{"formula": "monoclinic KNa₂H₃Cl₆", "sg": "C2/m, monoclinic", "xc": "DFT (r2SCAN)", "unit cell volume (24 atoms) [Å³]": 603.4}
{"formula": "cubic LiLuIn₂", "sg": "Fm3̄m, cubic", "xc": "DFT (r2SCAN)", "unit cell volume [Å³]": 361.3, "number of formula units Z": 4}
{"formula": "cubic Cu₃GeN", "sg": "Pm3̄m, cubic", "xc": "MS2", "cell volume V (5 atoms) [Å³]": 61.25, "volume per atom [Å³]": 12.25}
{"formula": "Mg3ZnO4", "sg": "Pm-3m", "xc": "DFT-PBE", "volume of the conventional unit cell [Å³]": 78.23, "number of formula units Z": 1, "volume per atom [Å³]": 9.779}